| Formula | Symmetry | Functional | Computed minimum direct band gap with spin-orbit coupling [eV] |
|---|---|---|---|
| Au2CuRbS2 | No. 12 | r2SCAN+rVV10 | 1.70 |
| AuCuK2Cl6 | No. 139 | r2SCAN+rVV10 | 0.22 |
| YI2F | No. 71 | r2SCAN+rVV10 | 2.83 |
| C2H5CuINS | No. 159 | r2SCAN+rVV10 | 1.60 |